First-principles data

Compound; Symmetry; Functional; Result
Ru2NbSc; Fm-3m, #225; r2SCAN; "volume of the unit cell 254.6 Å³; number of formula units Z 4; volume per atom 15.91 Å³"
PbSnS2; P4/mmm, #123; PBEsol; "cell volume V 99.03 Å³; number of formula units Z 1; volume per atom 24.76 Å³"
PdNi2P; Cmcm, #63; r2SCAN; unit-cell volume (16 atoms) 189.3 Å³
Pt5RuGe2Si; Amm2; LDA; "unit cell volume 265.3 Å³; number of atoms in the cell 18; volume per atom 14.74 Å³"